* GeSi8C3 in Cm: GFN1-xTB (tight binding) conventional cell volume 412.1 Å³, number of atoms in the cell 24
* Pd5HgSb in P4/mmm: r2SCAN conventional cell volume (7 atoms) 121.9 Å³, volume per atom 17.41 Å³
* TiNb in Imma: r2SCAN conventional cell volume (Z = 4) 140.4 Å³
* Cd5S2Se2Te in R3m: PBE conventional cell volume (hexagonal axes, 30 atoms) 887.0 Å³, volume per atom 29.57 Å³
* LaNi2Zn in Pmmn: r2SCAN conventional cell volume 143.8 Å³, number of formula units Z 2, volume per atom 17.98 Å³
* Hf2TiS3Se3 in R3: HSE06+D3 conventional cell volume (hexagonal axes, Z = 3) 620.3 Å³
* Sc4Ru7Ge6 in Im-3m: r2SCAN conventional cell volume (34 atoms) 533.5 Å³
* Co2PtNiAl4 in P4/mmm: MACE-MPA-0 (machine-learned potential) conventional cell volume (8 atoms) 99.43 Å³, volume per atom 12.43 Å³
* BaNi3In5 in P6/mmm: r2SCAN conventional cell volume (Z = 1) 208.0 Å³
* V5RhSi2 in P-4m2: MACE-MPA-0 (machine-learned potential) conventional cell volume 103.3 Å³, number of formula units Z 1
* InSiS3 in P-31m: rev-vdW-DF2 conventional cell volume 219.8 Å³, number of atoms in the cell 10, volume per atom 21.98 Å³
* B2 lithium auride: AM05 conventional cell volume 29.11 Å³, number of atoms in the cell 2, volume per atom 14.55 Å³
* Zn2GeTe4 in I-4: r2SCAN+rVV10 conventional cell volume (14 atoms) 415.9 Å³
* germanium dioxide (GeO2) in C2/m: PET-MAD-S 1.6 (machine-learned potential) conventional cell volume 259.6 Å³, number of atoms in the cell 24, volume per atom 10.82 Å³
* KF7 in I-43m: r2SCAN conventional cell volume 993.9 Å³, number of atoms in the cell 64
* Mn2FeRh3Si2 in R3m: r2SCAN conventional cell volume (hexagonal axes) 301.9 Å³, number of atoms in the cell 24
* Mg3NbPd4 in P4/mmm: r2SCAN conventional cell volume (8 atoms) 125.8 Å³
* MgRh2PtB in P4/mmm: TM conventional cell volume 68.38 Å³, number of atoms in the cell 5, volume per atom 13.68 Å³
* Y4Au4SiGe3 in Cm: PET-OMAD-S (machine-learned potential) conventional cell volume 482.6 Å³, number of formula units Z 2
* FrLuTe2 in P63/mmc: r2SCAN conventional cell volume 313.5 Å³, number of formula units Z 2, volume per atom 39.19 Å³
* MoTiN2 in P4/mmm: PBE conventional cell volume 39.78 Å³, number of formula units Z 1, volume per atom 9.945 Å³
* Lu4C2TeSe in R3m: PBEsol conventional cell volume (hexagonal axes) 1170 Å³, number of formula units Z 6
* B4N3As in Pmm2: PBE+D3(BJ) conventional cell volume (8 atoms) 86.97 Å³, volume per atom 10.87 Å³
* TiFeH in Pmma: r2SCAN+rVV10 (remark: doubtful: the cells may be in different spin or electronic states, so their differences needn't come from the stated change) conventional cell volume (Z = 2) 55.03 Å³
* HgN2 in C2/m: r2SCAN conventional cell volume 150.0 Å³, number of formula units Z 2
* Ni2FeO4 in Fd-3m: r2SCAN conventional cell volume (56 atoms) 549.9 Å³
* LiCu5V2O8 in P-42m: r2SCAN+U+rVV10 conventional cell volume 182.2 Å³, number of formula units Z 1, volume per atom 11.39 Å³
* CsYHgSe3 in Cmcm: MS2 conventional cell volume 757.4 Å³, number of formula units Z 4, volume per atom 31.56 Å³
* Au2SeCl2 in P-1: r2SCAN+rVV10 conventional cell volume 231.8 Å³, number of atoms in the cell 10
* VAu in P4/mmm: r2SCAN conventional cell volume 30.34 Å³, number of formula units Z 1
* Ca4O3 in R-3m: rev-vdW-DF2 conventional cell volume (hexagonal axes, 21 atoms) 350.3 Å³
* silicon carbide (SiC) in P63mc: PET-OMat-S (machine-learned potential) conventional cell volume (Z = 16) 335.6 Å³